Computed values

Ir (111)–scheelite-structured PbWO4 (001) interface by r²SCAN+rVV10 (remark: this method failed a lab check: a work of adhesion's change between two substrates) → interfacial work of separation 0.960 J m⁻², work of adhesion W_ad (at most 2γ_metal) 0.962 J m⁻², equilibrium contact angle 132 °
Mg6PtIn2 in P-62m by DFT-PBEsol → frequency of the lowest Γ-point optical mode (negative values denote imaginary frequencies) 48.67 cm⁻¹
TlGaI4 in P2_1/c, #14 by r²SCAN+rVV10 → Tl-projected mean phonon frequency 36 cm⁻¹, Ga-projected mean phonon frequency 172 cm⁻¹, I-projected mean phonon frequency 73 cm⁻¹
P63/mmc Mg(0001) on P63/mmc WS2(0001) by r²SCAN+rVV10 with HSE06 band edges (remark: this method failed a lab check: a barrier's change between two metals on one substrate) → n-type Schottky barrier 0.510 eV, p-type Schottky barrier 0.994 eV
KHgCrF6 in P-31c, #163 by r²SCAN + SOC → MAE per unit volume 0.043 MJ/m³, magnetic anisotropy energy (MAE) 0.040 meV per magnetic atom
CsVSbI6 in P312, #149 by r²SCAN+U+rVV10 shifted to the HSE06 gap → refractive index n (λ → ∞) 2.17, high-frequency dielectric constant ε_∞ 4.69, real part of the complex refractive index at 589 nm 2.35, long-wavelength birefringence 0.088, Δn at 589 nm 0.136, V-number 7.2
RhPd2PtSn2 in Pmc2_1, #26 by DFT-r2SCAN → ε_2^inter(0.5 eV) 54, ε_2^inter(0.75 eV) 59, ε_2^inter(1 eV) 55, ε_2^inter(1.25 eV) 37, ε_2^inter(1.5 eV) 31, ε_2^inter(2 eV) 19
CsVF4 in P2/c by r²SCAN+U → energy above the convex hull 0.0 meV atom⁻¹, calculated density 4.35 g cm⁻³
AlPoBr in P2_1/c, #14 by r²SCAN shifted to the HSE06 gap + SOC → calculated energy difference ΔE (absorption onset minus band gap) 0.09 eV, direct absorption edge (α = 10 μm⁻¹) 3.05 eV, α_direct at λ = 589 nm 0.00 per μm, ideal solar cell efficiency for a 0.5 μm thick absorber with direct absorption only 10.5 %
LiPrTiO4 in P4/nmm, #129 by DFT-r2SCAN → in-plane (ab) electron effective mass 0.61 m_0
ZnGa2O4 (110)/BeTe (110) by r²SCAN+rVV10 → interfacial work of separation 1.48 J m⁻², smallest cross-interface atomic separation 1.56 Å, interface dipole potential step ΔV -0.216 eV
Ca2Li2SeTeF2 in P4mm, #99 by DFT (LDA) → m_e* 0.37 m_0